Computed values

At the r2SCAN with HSE06 band edges level, CoSi₂ deposited on Si(001), with interfacial H (remark: this method failed its lab check) shows an electron barrier of 0.58 eV and a hole barrier of 0.53 eV.
At the r2SCAN with HSE06 band edges level, YZn12 on Si(110) (remark: this method failed its lab check) shows an electron barrier of 0.61 eV and a hole barrier of 0.51 eV.
At the r2SCAN with HSE06 band edges level, ZrPt₃ deposited on AlP(001) (remark: this method failed its lab check) shows an electron barrier of 0.83 eV and a hole barrier of 1.43 eV.
According to r2SCAN with HSE06 band edges, CoAl deposited on ZnO(101̄0) (remark: this method failed its lab check) has an electron barrier of -0.12 eV and a hole barrier of 2.62 eV.
At the r2SCAN+rVV10 with HSE06 band edges level, Pm-3m SrHg(100) on P4/nmm LaSF(001) (remark: this method failed a lab check: a barrier's change between two metals on one substrate) shows an electron barrier of -0.45 eV and a hole barrier of 2.80 eV.
According to r2SCAN with HSE06 band edges, Pb deposited on SiGe(110) has an electron barrier of 0.853 eV and a hole barrier of 0.181 eV.
According to r2SCAN+rVV10 with HSE06 band edges, P6222 NbSi2(0001) on R3m InSe(0001) (remark: this method failed a lab check: a barrier's change between two metals on one substrate) has an electron barrier of -0.129 eV and a hole barrier of 1.25 eV.
According to r2SCAN with hybrid band edges, a film of amorphous SiO₂ on InSb (remark: a learned potential made the glass; this method failed its lab check) has an electron barrier of 4.826 eV and a hole barrier of 4.987 eV.
At the r2SCAN+rVV10 with HSE06 band edges level, a film of NbB(111) (Cmcm) on LiTaO₃(112̄0) (R3c) (remark: this method failed a lab check: a barrier's change between two metals on one substrate) shows an electron barrier of 1.46 eV and a hole barrier of 3.79 eV.
At the r2SCAN+rVV10 with HSE06 band edges level, a film of Cr₂AlC(0001) (P6₃/mmc) on Ge₃N₄(101̄0) (P31c) (remark: this method failed a lab check: a barrier's change between two metals on one substrate) shows an electron barrier of 1.08 eV and a hole barrier of 2.74 eV.
At the r2SCAN+rVV10 with HSE06 band edges level, a film of Na(100) (Im3̄m) on LaN(100) (Fm3̄m) (remark: this method failed a lab check: a barrier's change between two metals on one substrate) shows an electron barrier of -0.494 eV and a hole barrier of 1.14 eV.
According to r2SCAN+rVV10 with HSE06 band edges, a film of ErSb(100) (Fm3̄m) on Sr₂Ge(001) (Pnma) (remark: this method failed a lab check: a barrier's change between two metals on one substrate; 4f levels left out) has an electron barrier of 0.655 eV and a hole barrier of 0.129 eV.